First-principles data

According to r2SCAN, hexagonal LaMgIn in P-62m has an elastic tensor component C11 of 83.4 GPa, an elastic tensor component C12 of 25.1 GPa, an elastic tensor component C13 of 34.3 GPa, an elastic tensor component C33 of 91.0 GPa and an elastic tensor component C44 of 47.7 GPa. At the r²SCAN+U level, axinite-(Fe) (Ca2FeAl2HSi4BO16) shows an elastic tensor component C44 of 69.9 GPa, an elastic tensor component C55 of 65.8 GPa, an elastic tensor component C66 of 83.0 GPa, an elastic tensor component C14 of -10.7 GPa, an elastic tensor component C15 of -3.8 GPa and an elastic tensor component C16 of -0.2 GPa. At the r2SCAN level, orthorhombic Pb2B5O9Br in Pnn2 shows an elastic tensor component C44 of 60.2 GPa, an elastic tensor component C55 of 51.8 GPa and an elastic tensor component C66 of 19.2 GPa. According to r2SCAN, orthorhombic Pd8PtSb2 in Immm has an elastic tensor component C11 of 215 GPa, an elastic tensor component C12 of 147 GPa, an elastic tensor component C13 of 151 GPa, an elastic tensor component C22 of 180 GPa, an elastic tensor component C23 of 144 GPa and an elastic tensor component C33 of 203 GPa. At the r2SCAN level, hexagonal CaMg3Ag2 in P6/mmm shows an elastic tensor component C11 of 68.2 GPa, an elastic tensor component C12 of 25.1 GPa, an elastic tensor component C13 of 37.5 GPa, an elastic tensor component C33 of 89.4 GPa and an elastic tensor component C44 of 30.6 GPa. According to r²SCAN+rVV10, monoclinic YBiS3 in P21/m has an elastic tensor component C11 of 94.9 GPa, an elastic tensor component C12 of 31.1 GPa, an elastic tensor component C13 of 27.6 GPa, an elastic tensor component C22 of 97.4 GPa, an elastic tensor component C23 of 21.7 GPa and an elastic tensor component C33 of 29.1 GPa. At the r2SCAN level, triclinic BiTiNbO6 in P1 shows an elastic tensor component C44 of 77.7 GPa, an elastic tensor component C55 of 60.7 GPa, an elastic tensor component C66 of 72.6 GPa, an elastic tensor component C14 of 4.0 GPa, an elastic tensor component C15 of -11.5 GPa and an elastic tensor component C16 of 20.4 GPa. According to r2SCAN, V6FeAl in Pm-3 has an elastic tensor component C11 of 324 GPa, an elastic tensor component C12 of 93.2 GPa and an elastic tensor component C44 of 75.1 GPa. At the r2SCAN level, monoclinic Cu2AgAu2Zn2 in C2/m shows an elastic tensor component C46 of 1.1 GPa. At the r²SCAN+U level, triclinic Ni5(PO4)4 in P-1 shows an elastic tensor component C11 of 152 GPa, an elastic tensor component C12 of 59.5 GPa, an elastic tensor component C13 of 44.9 GPa, an elastic tensor component C22 of 182 GPa, an elastic tensor component C23 of 52.3 GPa and an elastic tensor component C33 of 147 GPa. According to r2SCAN, cubic Ti3ZnN in Pm-3m has an elastic tensor component C11 of 333 GPa, an elastic tensor component C12 of 94.3 GPa and an elastic tensor component C44 of 88.7 GPa. According to r2SCAN, trigonal BaCaGa4O8 in P-31m has an elastic tensor component C11 of 196 GPa, an elastic tensor component C12 of 106 GPa, an elastic tensor component C13 of 62.4 GPa, an elastic tensor component C33 of 156 GPa, an elastic tensor component C44 of 48.7 GPa and an elastic tensor component C15 of 4.9 GPa.